Simulation summary

compound; symmetry; theory; result
KNaFeO3; C2/c; r²SCAN+U; unit cell volume (24 atoms) 324.2 Å³
chalcopyrite silver aluminum telluride; -; HSE06+D3; "unit cell volume 467.4 Å³; number of atoms in the cell 16"
Ca3C3Se; P-6m2; DFT-r2SCAN; unit cell volume (Z = 1) 132.9 Å³
ZrBe5; R32; PET-OMAD-S (machine-learned potential); unit cell volume (hexagonal axes, Z = 3) 207.0 Å³